DFT (r2SCAN) run on CaNbSbO6 (P-31c) finished: average phonon frequency of the Ca atoms = 190 1/cm, average phonon frequency of the Nb atoms = 234 1/cm, average phonon frequency of the Sb atoms = 229 1/cm, average phonon frequency of the O atoms = 450 1/cm
DFT (r2SCAN) run on CaMgSe2 (P4/mmm) finished: average phonon frequency of the Ca atoms = 201 1/cm, average phonon frequency of the Mg atoms = 145 1/cm, average phonon frequency of the Se atoms = 124 1/cm
DFT (r2SCAN) run on CuAl2O4 (Cm) finished: average phonon frequency of the Cu atoms = 194 1/cm, average phonon frequency of the Al atoms = 418 1/cm, average phonon frequency of the O atoms = 493 1/cm
r2SCAN+rVV10 run on CuAuIn2Te4 (I-4) finished: average phonon frequency of the Cu atoms = 123 1/cm, average phonon frequency of the Au atoms = 53 1/cm, average phonon frequency of the In atoms = 114 1/cm, average phonon frequency of the Te atoms = 115 1/cm
DFT (r2SCAN) run on Ba2GeN2 (Cmce) finished: average phonon frequency of the Ba atoms = 89 1/cm, average phonon frequency of the Ge atoms = 174 1/cm, average phonon frequency of the N atoms = 349 1/cm
DFT (r2SCAN) run on Zr2Pd2GaBi (I-42d) finished: average phonon frequency of the Zr atoms = 165 1/cm, average phonon frequency of the Pd atoms = 147 1/cm, average phonon frequency of the Ga atoms = 151 1/cm, average phonon frequency of the Bi atoms = 107 1/cm
r2SCAN+rVV10 run on C8H24Cl4N2Pb (Cmc2_1) finished: average phonon frequency of the N atoms = 709 1/cm, average phonon frequency of the H atoms = 1691 1/cm, average phonon frequency of the Pb atoms = 66 1/cm, average phonon frequency of the C atoms = 773 1/cm, average phonon frequency of the Cl atoms = 122 1/cm
r2SCAN+rVV10 run on NaInBr4 (P212121) finished: average phonon frequency of the Na atoms = 114 1/cm, average phonon frequency of the In atoms = 131 1/cm, average phonon frequency of the Br atoms = 97 1/cm
r2SCAN+U run on NaFeMo2O8 (C2/c) finished: average phonon frequency of the Na atoms = 156 1/cm, average phonon frequency of the Fe atoms = 241 1/cm, average phonon frequency of the Mo atoms = 294 1/cm, average phonon frequency of the O atoms = 434 1/cm
r2SCAN+rVV10 run on Ba2GaGeN (P21/m) finished: centroid of the phonon DOS = 164 1/cm, Debye temperature from the mean phonon frequency = 315 K, widest phononic band gap = 250 1/cm, zero-point energy = 30.5 meV/atom, constant-volume specific heat (Cv, 298 K) = 0.269 J/(g K)
DFT (r2SCAN) run on Ho2Sn2O7 pyrochlore finished: average phonon frequency of the Ho atoms = 119 1/cm, average phonon frequency of the Sn atoms = 225 1/cm, average phonon frequency of the O atoms = 443 1/cm
r2SCAN+rVV10 run on ordered Hg0.5Cd0.5Se (P-4m2) finished: average phonon frequency of the Hg atoms = 58 1/cm, average phonon frequency of the Cd atoms = 98 1/cm, average phonon frequency of the Se atoms = 147 1/cm